Computed values

| compound | space group | functional | result |
|---|---|---|---|
| thiourea (CH4N2S) | Pnma, #62 | r2SCAN+D4 | conventional cell volume 338.0 Å³; number of formula units Z 4 |
| InGa3PSb3 | Pmm2, #25 | PET-MAD-S 1.6 (machine-learned potential) | conventional cell volume (8 atoms) 223.8 Å³ |
| Sb | P63/mmc | PET-OMat-S (machine-learned potential) | conventional cell volume 61.11 Å³; number of atoms in the cell 2 |
| Y2FeSn4 | Amm2, #38 | r2SCAN meta-GGA | conventional cell volume 342.3 Å³; number of formula units Z 2 |
| Zr5C4O | Immm, #71 | HSE06 hybrid DFT | conventional cell volume 254.8 Å³; number of formula units Z 2 |
| MgZr3N4 | I4/mmm | r2SCAN meta-GGA | conventional cell volume (16 atoms) 186.7 Å³ |
| Ta2Al3C4 | P63/mmc, #194 | GGA-PBEsol | conventional cell volume (Z = 2) 198.9 Å³ |
| Hg6Si3Se11 | P1 | r2SCAN meta-GGA | conventional cell volume 558.6 Å³; number of formula units Z 1; volume per atom 27.93 Å³ |
| Sc3CoAl3Ga2 | P-62m | GAM | conventional cell volume (Z = 1) 152.5 Å³ |
| CO2 | Fm-3m, #225 | DFT-LDA | conventional cell volume (12 atoms) 83.80 Å³ |
| KBiF4 | I41/amd, #141 | GGA-PBE | conventional cell volume (24 atoms) 406.6 Å³; volume per atom 16.94 Å³ |
| Zr2Ga | I4/mcm | MACE-MPA-0 (machine-learned potential) | conventional cell volume (Z = 4) 244.1 Å³; volume per atom 20.34 Å³ |